{"formula": "ordered Ga0.6Al0.4N", "sg": "I-4m2", "xc": "PET-MAD-S 1.6 (machine-learned potential)", "volume of the unit cell [Å³]": 219.9, "number of atoms in the cell": 20, "volume per atom [Å³]": 11.00}
{"formula": "Al1 Ga1 Mn1 Te4", "sg": "Pmn21", "xc": "r2SCAN+rVV10", "unit cell volume [Å³]": 440.4, "number of formula units Z": 2, "volume per atom [Å³]": 31.46}
{"formula": "Hf1 Mn1 Se4", "sg": "C2/m", "xc": "r2SCAN+rVV10", "conventional cell volume [Å³]": 279.3, "number of formula units Z": 2}
{"formula": "Hf1 O8 Si1 Zr2", "sg": "Pmm2", "xc": "MACE-MPA-0 (machine-learned potential)", "unit-cell volume [Å³]": 133.4, "number of atoms in the cell": 12}
{"formula": "ordered Mo0.5W2.5Co", "sg": "P-4m2", "xc": "EAM (force field)", "cell volume V [Å³]": 124.7, "number of atoms in the cell": 8}
{"formula": "Na2 Sb1 Se4 Tm1", "sg": "P2/m", "xc": "r2SCAN+rVV10", "unit-cell volume [Å³]": 199.1, "number of atoms in the cell": 8}
{"formula": "fcc copper", "xc": "PBEsol", "volume of the conventional unit cell (4 atoms) [Å³]": 45.08}
{"formula": "Al1 Bi1 Cu1", "sg": "P63mc", "xc": "r2SCAN", "conventional cell volume (Z = 2) [Å³]": 129.3}
{"formula": "orthorhombic lanthanum ferrite", "sg": "Pnma", "xc": "r2SCAN+U", "conventional cell volume [Å³]": 244.4, "number of formula units Z": 4}
{"formula": "Cd2 Hg2 Se1 Te3", "sg": "P3m1", "xc": "HSE06", "unit cell volume [Å³]": 270.5, "number of formula units Z": 1}
{"formula": "antiperovskite Sc3AlN", "xc": "PET-OMat-S (machine-learned potential)", "cell volume (Z = 1) [Å³]": 86.27}
{"formula": "Sb2AlAs3", "sg": "I-4m2", "xc": "LDA", "cell volume (Z = 2) [Å³]": 328.5}
{"formula": "Ba2 Cu1 Pt1", "sg": "P63/mmc", "xc": "vdW-DF-cx", "volume of the unit cell (Z = 2) [Å³]": 277.8, "volume per atom [Å³]": 34.72}
{"formula": "Ag1 Co2 Ga2", "sg": "P-3m1", "xc": "PBEsol", "volume of the unit cell [Å³]": 70.59, "number of formula units Z": 1}
{"formula": "lanthanum oxytelluride", "sg": "I4/mmm", "xc": "PBE", "unit-cell volume (10 atoms) [Å³]": 226.1}
{"formula": "As2 P1 Rb2", "sg": "Fmmm", "xc": "r2SCAN+rVV10", "unit-cell volume (Z = 8) [Å³]": 1340, "volume per atom [Å³]": 33.49}
{"formula": "Ge5 Si1", "sg": "P-4m2", "xc": "r2SCAN", "conventional cell volume (12 atoms) [Å³]": 267.7}
{"formula": "Ag2 La3 Li1 O6", "sg": "C2/m", "xc": "r2SCAN+D4", "unit cell volume (Z = 2) [Å³]": 452.9}
{"formula": "Ga1 O5 Ra2 Sc1", "sg": "Imma", "xc": "r2SCAN", "unit cell volume [Å³]": 575.3, "number of atoms in the cell": 36, "volume per atom [Å³]": 15.98}
{"formula": "LaCo", "sg": "P63/mmc", "xc": "LDA", "remark": "doubtful: the run may have ended in a false, metastable or unconverged electronic or spin state", "unit cell volume (4 atoms) [Å³]": 82.64}
{"formula": "Ga1 Pd1", "sg": "Pm-3m", "xc": "MS-PBEl", "volume of the conventional unit cell [Å³]": 28.64, "number of formula units Z": 1}
{"formula": "O4 Os1 Pd1", "sg": "Cmmm", "xc": "r2SCAN", "conventional cell volume [Å³]": 130.9, "number of atoms in the cell": 12}
{"formula": "calcite-type aluminum orthoborate", "sg": "R-3c", "xc": "r2SCAN+rVV10", "cell volume (hexagonal axes, Z = 6) [Å³]": 235.5, "volume per atom [Å³]": 7.850}
{"formula": "ZnPtF6", "sg": "R-3", "xc": "r2SCAN", "volume of the conventional unit cell (hexagonal axes, Z = 3) [Å³]": 295.0}
{"formula": "Al7 Co1", "sg": "P2/m", "xc": "PBEsol", "volume of the unit cell (8 atoms) [Å³]": 118.6}
{"formula": "Ru1 Sc1 Zn1 Zr1", "sg": "F-43m", "xc": "MACE-MPA-0 (machine-learned potential)", "conventional cell volume [Å³]": 283.4, "number of atoms in the cell": 16}
{"formula": "C3 N1 Ru2 Ti2", "sg": "Cmmm", "xc": "HSE06", "unit-cell volume (Z = 2) [Å³]": 159.1}
{"formula": "Pd1 S2 Te2 Zr1", "sg": "P2/m", "xc": "r2SCAN", "unit cell volume [Å³]": 145.2, "number of atoms in the cell": 6}
{"formula": "Hf5Se4", "sg": "I4/m", "xc": "PBEsol", "unit cell volume [Å³]": 369.9, "number of atoms in the cell": 18}
{"formula": "Lu7 O48 Sb1 Sn1 W11", "sg": "P1", "xc": "r2SCAN", "conventional cell volume [Å³]": 1341, "number of atoms in the cell": 68}
{"formula": "Au1 Pd1 Sb1", "sg": "F-43m", "xc": "r2SCAN", "unit cell volume [Å³]": 256.2, "number of atoms in the cell": 12, "volume per atom [Å³]": 21.35}
{"formula": "F4 H3 Na1", "sg": "R-3c", "xc": "r2SCAN", "unit cell volume (hexagonal axes, 48 atoms) [Å³]": 473.8, "volume per atom [Å³]": 9.870}